DFT results

r2SCAN+D3(BJ) gives hcp Ar [P63/mmc] (at 4 GPa) a volume of 26 Å³ per atom.
r2SCAN+rVV10 predicts that Np2SbO2 [#139] has a volume of 20 Å³ per atom.
DFT (PBEsol) gives Mn6GaSn2Si3 [#65] (at 4 GPa) a volume of 12 Å³ per atom.
r2SCAN meta-GGA gives Ag3TeS3 [#11] a volume of 23 Å³ per atom.